AuScSi (space group P-6m2)
functional: r2SCAN
root-mean-square displacement of Sc along one axis at 298 K: 0.079 angstrom
root-mean-square displacement of Au along one axis at 298 K: 0.074 angstrom
root-mean-square displacement of Si along one axis at 298 K: 0.081 angstrom

Al3Na4Ge3O12Cl (space group P-43n)
functional: r2SCAN
root-mean-square displacement of Na along one axis at 298 K: 0.128 angstrom
root-mean-square displacement of Al along one axis at 298 K: 0.084 angstrom
root-mean-square displacement of Ge along one axis at 298 K: 0.082 angstrom
root-mean-square displacement of O along one axis at 298 K: 0.107 angstrom
root-mean-square displacement of Cl along one axis at 298 K: 0.146 angstrom

ZrSc3O6 (space group P21/m)
functional: r2SCAN
root-mean-square displacement of Sc along one axis at 298 K: 0.062 angstrom
root-mean-square displacement of Zr along one axis at 298 K: 0.058 angstrom
root-mean-square displacement of O along one axis at 298 K: 0.068 angstrom

BaAl2P4O14 (space group P-1)
functional: r2SCAN
root-mean-square displacement of Ba along one axis at 298 K: 0.109 angstrom
root-mean-square displacement of Al along one axis at 298 K: 0.064 angstrom
root-mean-square displacement of P along one axis at 298 K: 0.062 angstrom
root-mean-square displacement of O along one axis at 298 K: 0.082 angstrom

Ge4Se3S (space group P-1)
functional: r2SCAN+rVV10
root-mean-square displacement of Ge along one axis at 298 K: 0.122 angstrom
root-mean-square displacement of Se along one axis at 298 K: 0.114 angstrom
root-mean-square displacement of S along one axis at 298 K: 0.118 angstrom

Co2TiSi (space group Fm-3m)
functional: r2SCAN
root-mean-square displacement of Co along one axis at 298 K: 0.062 angstrom
root-mean-square displacement of Ti along one axis at 298 K: 0.056 angstrom
root-mean-square displacement of Si along one axis at 298 K: 0.062 angstrom

chalcopyrite GaCuSe2 (space group I-42d)
functional: r2SCAN
root-mean-square displacement of Cu along one axis at 298 K: 0.125 angstrom
root-mean-square displacement of Ga along one axis at 298 K: 0.098 angstrom
root-mean-square displacement of Se along one axis at 298 K: 0.094 angstrom

Rb3P6N11 (space group P4132)
functional: r2SCAN
root-mean-square displacement of Rb along one axis at 298 K: 0.138 angstrom
root-mean-square displacement of P along one axis at 298 K: 0.062 angstrom
root-mean-square displacement of N along one axis at 298 K: 0.078 angstrom

PtSm2BaO5 (space group P4/mbm)
functional: r2SCAN
root-mean-square displacement of Ba along one axis at 298 K: 0.090 angstrom
root-mean-square displacement of Sm along one axis at 298 K: 0.065 angstrom
root-mean-square displacement of Pt along one axis at 298 K: 0.058 angstrom
root-mean-square displacement of O along one axis at 298 K: 0.091 angstrom

AuBaSF (space group Cmme)
functional: r2SCAN
root-mean-square displacement of Ba along one axis at 298 K: 0.102 angstrom
root-mean-square displacement of Au along one axis at 298 K: 0.122 angstrom
root-mean-square displacement of S along one axis at 298 K: 0.117 angstrom
root-mean-square displacement of F along one axis at 298 K: 0.116 angstrom

Al2SrTe4 (space group P4/nbm)
functional: r2SCAN+rVV10
root-mean-square displacement of Sr along one axis at 298 K: 0.133 angstrom
root-mean-square displacement of Al along one axis at 298 K: 0.112 angstrom
root-mean-square displacement of Te along one axis at 298 K: 0.113 angstrom

Na2S5 (space group Pnma)
functional: r2SCAN
root-mean-square displacement of Na along one axis at 298 K: 0.166 angstrom
root-mean-square displacement of S along one axis at 298 K: 0.150 angstrom

Sc4MnMgS8 (space group R3m)
functional: r2SCAN
root-mean-square displacement of Mg along one axis at 298 K: 0.103 angstrom
root-mean-square displacement of Mn along one axis at 298 K: 0.117 angstrom
root-mean-square displacement of Sc along one axis at 298 K: 0.098 angstrom
root-mean-square displacement of S along one axis at 298 K: 0.099 angstrom

Sr4SiP4 (space group P42/nmc)
functional: r2SCAN+rVV10
root-mean-square displacement of Sr along one axis at 298 K: 0.098 angstrom
root-mean-square displacement of Si along one axis at 298 K: 0.083 angstrom
root-mean-square displacement of P along one axis at 298 K: 0.094 angstrom

ordered Ba0.5Ca0.5F (space group R-3m)
functional: r2SCAN
root-mean-square displacement of Ba along one axis at 298 K: 0.109 angstrom
root-mean-square displacement of Ca along one axis at 298 K: 0.128 angstrom
root-mean-square displacement of F along one axis at 298 K: 0.122 angstrom

PdSe2 (space group C2/c)
functional: r2SCAN
root-mean-square displacement of Pd along one axis at 298 K: 0.088 angstrom
root-mean-square displacement of Se along one axis at 298 K: 0.092 angstrom